Calculated properties

| Formula | Symmetry | Theory | Result |
|---|---|---|---|
| HfO3Pb | Pbam | r2SCANh | volume of the unit cell (40 atoms) 561.6 Å³ |
| LuO7YZr2 | Imma | r2SCAN | unit cell volume (Z = 4) 569.7 Å³; volume per atom 12.95 Å³ |
| La3N2Sb | Pmmn | r2SCAN+rVV10 | volume of the conventional unit cell 291.0 Å³; number of atoms in the cell 12; volume per atom 24.25 Å³ |
| BN2V | P63mc | r2SCAN | cell volume 59.04 Å³; number of formula units Z 2 |
| YGaN2 | P3m1 | PBEsol | unit cell volume 58.44 Å³; number of atoms in the cell 4 |
| PdPt5Ge3 | Amm2 | PET-OMAD-S (machine-learned potential) | conventional cell volume (18 atoms) 271.1 Å³ |
| Mg3Ir2Ag | P4/mmm | AM05 | unit cell volume 93.21 Å³; number of atoms in the cell 6; volume per atom 15.54 Å³ |
| Cd5S3Te2 | I-4m2 | PBEsol+D3(BJ) | unit cell volume 554.3 Å³; number of formula units Z 2 |
| AsGeV | I4mm | r2SCAN | unit cell volume 88.04 Å³; number of formula units Z 2 |
| In2NNi6 | Fm-3m | r2SCAN | unit cell volume (36 atoms) 427.0 Å³; volume per atom 11.86 Å³ |
| scheelite-type AsLaO4 | - | PBEsol | unit cell volume (24 atoms) 316.1 Å³ |
| Ge2Si | I-4m2 | GFN1-xTB (tight binding) | conventional cell volume (Z = 4) 282.3 Å³ |
| Ba2O6RuZr | P4/mmm | PBE | conventional cell volume (10 atoms) 141.7 Å³ |
| BMgNi3 | Pm-3m | vdW-DF3-opt1 | conventional cell volume 55.81 Å³; number of formula units Z 1; volume per atom 11.16 Å³ |
| O4PtRu | Cmmm | r2SCAN | unit cell volume (12 atoms) 127.9 Å³; volume per atom 10.65 Å³ |
| B4N3P | Imm2 | PBE+D3(BJ) | unit cell volume (16 atoms) 166.3 Å³ |
| CoMo2 | Fmmm | PBEsol | cell volume V (Z = 4) 161.8 Å³; volume per atom 13.48 Å³ |
| AlGa6 | P4/mmm | r2SCAN | conventional cell volume 126.7 Å³; number of formula units Z 1 |
| Al6AuCo | P-6m2 | EAM (force field) | unit cell volume (Z = 1) 142.4 Å³; volume per atom 17.80 Å³ |
| O8TlV3 | P21/m | r2SCAN | cell volume V 327.8 Å³; number of formula units Z 2 |
| CTi6Zn2 | P-62m | PBEsol | unit cell volume 129.1 Å³; number of atoms in the cell 9 |
| S3SeSi2 | C2 | PBEsol | cell volume V 271.8 Å³; number of formula units Z 2 |
| B2N3PSb2 | R3m | r2SCAN+rVV10 | cell volume (hexagonal axes, 24 atoms) 292.1 Å³ |
| CrGeO6Rh | P42nm | r2SCAN+U | unit cell volume (Z = 2) 176.0 Å³ |
| Co3GeNb2 | P63/mmc | SevenNet-0 (machine-learned potential) | unit-cell volume 160.1 Å³; number of formula units Z 2; volume per atom 13.34 Å³ |
| Cl6FeTl | R-3 | r2SCAN+rVV10 | volume of the conventional unit cell (hexagonal axes) 557.0 Å³; number of atoms in the cell 24 |
| PbPdPt6Ru2 | I4/mmm | r2SCAN | unit cell volume 624.8 Å³; number of formula units Z 4; volume per atom 15.62 Å³ |
| argutite (GeO2) | - | r2SCAN | volume of the unit cell 56.47 Å³; number of atoms in the cell 6; volume per atom 9.412 Å³ |
| BaC2O4 | P-1 | r2SCAN | unit-cell volume 200.8 Å³; number of atoms in the cell 14 |
| MgZr3 | Pm-3m | SCAN | unit cell volume 89.06 Å³; number of atoms in the cell 4 |
| NiP2Zr3 | Pnma | r2SCAN | unit cell volume 402.5 Å³; number of formula units Z 4; volume per atom 16.77 Å³ |
| CoMnMoZn | F-43m | PBEsol | volume of the conventional unit cell (16 atoms) 193.8 Å³ |